DFT results

Zn2NF [Pna21] by r²SCAN -> S_vib at 50 K 14.0 J/(mol K), S_vib at 100 K 39.2 J/(mol K), S_vib at 200 K 80.4 J/(mol K), S_vib at 298 K 110.8 J/(mol K), S_vib at 600 K 172.4 J/(mol K), S_vib at 1000 K 221.6 J/(mol K)
SnZnMgO4 [Imma] by r²SCAN -> S_vib at 50 K 5.6 J/(mol K), S_vib at 100 K 25.2 J/(mol K), S_vib at 200 K 74.9 J/(mol K), S_vib at 298 K 121.8 J/(mol K), S_vib at 600 K 226.8 J/(mol K), S_vib at 1000 K 311.5 J/(mol K)